DFT results

crystal  symmetry  functional  result
La<sub>6</sub>AgSi<sub>2</sub>  Immm, no. 71  r2SCAN meta-GGA  energy above hull 31 meV/atom; cohesive energy 4.41 eV/atom; states at Fermi level 0.95 per eV per atom; unenhanced Sommerfeld coefficient 20.25 mJ/(mol K²); density 5.93 g/cm³
HfRh2Pt  P4/mmm  r2SCAN meta-GGA  energy above hull 0.0 meV/atom; cohesive energy 6.69 eV/atom; states at Fermi level 0.57 per eV per atom; unenhanced Sommerfeld coefficient 5.36 mJ/(mol K²); density 15.72 g/cm³; formation energy with spin-orbit coupling -0.952 eV/atom
γ-ZrH  P42/mmc  r2SCAN meta-GGA  energy above hull 0.0 meV/atom; cohesive energy 4.50 eV/atom; states at Fermi level 0.43 per eV per atom; unenhanced Sommerfeld coefficient 2.04 mJ/(mol K²); density 5.84 g/cm³
Fe<sub>3</sub>Rh<sub>4</sub>Ir  Pmma, no. 51  r2SCAN meta-GGA  energy above hull 78 meV/atom; cohesive energy 5.47 eV/atom; states at Fermi level 0.73 per eV per atom; unenhanced Sommerfeld coefficient 13.84 mJ/(mol K²); density 11.99 g/cm³; formation energy with spin-orbit coupling -0.109 eV/atom
Sr2Au3Ga6  P-62m  r2SCAN meta-GGA  energy above hull 33 meV/atom; cohesive energy 3.35 eV/atom; states at Fermi level 0.37 per eV per atom; unenhanced Sommerfeld coefficient 9.6 mJ/(mol K²); density 8.38 g/cm³; formation energy with spin-orbit coupling -0.558 eV/atom
Sc<sub>12</sub>Cu<sub>5</sub>Bi  Immm, no. 71  r2SCAN meta-GGA  energy above hull 39 meV/atom; cohesive energy 4.14 eV/atom; states at Fermi level 0.70 per eV per atom; unenhanced Sommerfeld coefficient 29.5 mJ/(mol K²); density 4.72 g/cm³; formation energy with spin-orbit coupling -0.236 eV/atom
TaAlB  Cmcm  r2SCAN meta-GGA  energy above hull 58 meV/atom; cohesive energy 6.46 eV/atom; states at Fermi level 0.32 per eV per atom; unenhanced Sommerfeld coefficient 2.28 mJ/(mol K²); density 9.73 g/cm³; formation energy with spin-orbit coupling -0.551 eV/atom
Sr<sub>2</sub>CoGaN  P4/mmm, no. 123  r2SCAN meta-GGA  energy above hull 116 meV/atom; cohesive energy 3.64 eV/atom; states at Fermi level 0.39 per eV per atom; unenhanced Sommerfeld coefficient 4.55 mJ/(mol K²); density 4.86 g/cm³
Cu<sub>2</sub>InF<sub>8</sub>  C2/m, no. 12  r2SCAN meta-GGA  energy above hull 41 meV/atom; cohesive energy 3.65 eV/atom; states at Fermi level 0.09 per eV per atom; unenhanced Sommerfeld coefficient 2.4 mJ/(mol K²); density 4.90 g/cm³
V6FeGa  Pm-3  r2SCAN meta-GGA  energy above hull 20 meV/atom; cohesive energy 4.60 eV/atom; states at Fermi level 0.66 per eV per atom; unenhanced Sommerfeld coefficient 12.40 mJ/(mol K²); density 6.90 g/cm³
Y2PdSi3  P6/mmm  r2SCAN meta-GGA  energy above hull 0.0 meV/atom; cohesive energy 5.35 eV/atom; states at Fermi level 0.35 per eV per atom; unenhanced Sommerfeld coefficient 4.92 mJ/(mol K²); density 5.24 g/cm³
Nb<sub>10</sub>Si<sub>7</sub>  P-31m, no. 162  r2SCAN meta-GGA  energy above hull 47 meV/atom; cohesive energy 6.37 eV/atom; states at Fermi level 0.55 per eV per atom; unenhanced Sommerfeld coefficient 22.1 mJ/(mol K²); density 6.88 g/cm³
Fe<sub>3</sub>Co<sub>2</sub>Ni<sub>3</sub>  Immm, no. 71  r2SCAN meta-GGA  energy above hull 116 meV/atom; cohesive energy 4.73 eV/atom; states at Fermi level 0.61 per eV per atom; unenhanced Sommerfeld coefficient 11.60 mJ/(mol K²); density 8.65 g/cm³
Ni<sub>8</sub>PtSi<sub>4</sub>B<sub>2</sub>  I-42m, no. 121  r2SCAN meta-GGA  energy above hull 0.0 meV/atom; cohesive energy 5.43 eV/atom; states at Fermi level 0.34 per eV per atom; unenhanced Sommerfeld coefficient 11.9 mJ/(mol K²); density 8.42 g/cm³; formation energy with spin-orbit coupling -0.493 eV/atom
Ca<sub>3</sub>Pd<sub>2</sub>In<sub>3</sub>  P-62m, no. 189  r2SCAN meta-GGA  energy above hull 83 meV/atom; cohesive energy 3.35 eV/atom; states at Fermi level 0.48 per eV per atom; unenhanced Sommerfeld coefficient 9.04 mJ/(mol K²); density 5.76 g/cm³
Ba<sub>2</sub>Pt<sub>5</sub>Si<sub>4</sub>  C2/m, no. 12  r2SCAN meta-GGA  energy above hull 101 meV/atom; cohesive energy 5.54 eV/atom; states at Fermi level 0.46 per eV per atom; unenhanced Sommerfeld coefficient 12.1 mJ/(mol K²); density 9.75 g/cm³; formation energy with spin-orbit coupling -0.870 eV/atom